Simulation summary

Task: estimate the r2SCAN, from the elastic constants result for KCuC$_{2}$ in #131.
Answer: compressional wave speed in the polycrystal 4.80 km/s, v$_{t}$ (polycrystal) 2.60 km/s and Debye temperature (T$_{D}$) derived from the elastic tensor 195 K

Task: estimate the r2SCAN+rVV10, from the elastic constants result for ScNiAs in #216.
Answer: compressional wave speed in the polycrystal 6.17 km/s, v$_{t}$ (polycrystal) 3.55 km/s and Debye temperature (T$_{D}$) derived from the elastic tensor 465 K